DFT results

Calculations on intermetallic La5Ir2Sn [I4/mcm, no. 140] with r2SCAN yield a net spin moment (with spin-orbit coupling) of 0.30 μB per formula unit.
With r2SCAN, we obtain for Y4PtSe3 [I4/mmm] a net spin moment (with spin-orbit coupling) of 1.16 μB per formula unit.